At the DFT (PBE) level, cubic Mg₂Ni₃B in P4₃32 shows a largest spin moment on one atom of 0.000 μB.

According to r²SCAN+rVV10, orthorhombic In₂MnTeO₈ in Cmmm has a largest spin moment on one atom of 2.628 μB.

At the DFT (PBEsol) level, Rb2NiCl5 in I4mm shows a largest spin moment on one atom of 0.648 μB.